half-Heusler MgAuSn (F-43m) by PBEsol + SOC -> electron–phonon mass-enhancement parameter λ 0.30, relative contribution of the three lowest phonon branches to λ 43 %, superconducting Tc 0.00 K, Tc^aniso 0.00 K, phonon-enhanced Sommerfeld coefficient 3.2 mJ/(K² mol of formula units), N(EF) for both spins 0.34 per eV per atom
Sc2MgRh4Ga (P4/mmm) by r²SCAN -> electron–phonon mass-enhancement parameter λ 0.13, relative contribution of the three lowest phonon branches to λ 22 %, superconducting Tc 0.00 K, Tc^aniso 0.00 K, phonon-enhanced Sommerfeld coefficient 6.7 mJ/(K² mol of formula units), N(EF) for both spins 0.31 per eV per atom
Ti3N (No. 182) by r²SCAN -> electron–phonon mass-enhancement parameter λ 0.24, relative contribution of the three lowest phonon branches to λ 37 %, superconducting Tc 0.00 K, Tc^aniso 0.00 K, phonon-enhanced Sommerfeld coefficient 3.7 mJ/(K² mol of formula units), N(EF) for both spins 0.32 per eV per atom
Ca6Sn2ON (No. 225) by r²SCAN -> electron–phonon mass-enhancement parameter λ 0.22, relative contribution of the three lowest phonon branches to λ 24 %, superconducting Tc 0.00 K, Tc^aniso 0.00 K, phonon-enhanced Sommerfeld coefficient 13 mJ/(K² mol of formula units), N(EF) for both spins 0.47 per eV per atom